Calculations on LaMgRh (space group Pnma) with r2SCAN yield a shear modulus of 23.1 GPa, a Young's modulus of 62.5 GPa, a Poisson ratio of 0.35, a density of 6.52 g/cm³, a hydrostatic bulk modulus of 70.1 GPa and a universal anisotropy index of 0.44.

Calculations on CaCu2GaS4 (space group I-42m) with r2SCAN yield a shear modulus of 26.5 GPa, a Young's modulus of 70.1 GPa, a Poisson ratio of 0.32, a density of 4.03 g/cm³ and a hydrostatic bulk modulus of 55.3 GPa.

Calculations on BiMgO3 (space group R3) with r2SCAN yield a shear modulus of 59 GPa and a Young's modulus of 152 GPa.

Calculations on Na3AmF8 (space group I4/mmm) with r2SCAN yield a shear modulus of 24.1 GPa, a Young's modulus of 62.3 GPa, a Poisson ratio of 0.29, a density of 4.97 g/cm³, a hydrostatic bulk modulus of 50.4 GPa and a universal anisotropy index of 0.86.

Calculations on Sc3Mg3Pd2 (space group P-62m) with r2SCAN yield a shear modulus of 23.0 GPa, a Young's modulus of 62.6 GPa, a Poisson ratio of 0.36, a density of 4.24 g/cm³, a hydrostatic bulk modulus of 73.4 GPa and a universal anisotropy index of 0.05.

Calculations on RhPd6Au (space group P4/mmm) with r2SCAN yield a shear modulus of 62.0 GPa, a Young's modulus of 167 GPa, a Poisson ratio of 0.35, a density of 12.8 g/cm³, a hydrostatic bulk modulus of 185 GPa and a universal anisotropy index of 0.58.

Calculations on In2RhS4 (space group Imma) with r2SCAN yield a shear modulus of 26.0 GPa, a Young's modulus of 69.9 GPa, a Poisson ratio of 0.35, a density of 5.13 g/cm³, a hydrostatic bulk modulus of 75.6 GPa and a universal anisotropy index of 0.80.

With r2SCAN, we obtain for Ba2Ag5Ga5 (space group Amm2) a shear modulus of 25.8 GPa, a Young's modulus of 67.3 GPa, a Poisson ratio of 0.30, a density of 7.30 g/cm³, a hydrostatic bulk modulus of 57.1 GPa and a universal anisotropy index of 0.14.